DFT results

Formula  Symmetry  Functional  ρ_calc [g cm⁻³]  measured
metaboric acid  #19  DFT-PBEsol  2.59  HBO2 (phase not stated): density 2.486 g/cm³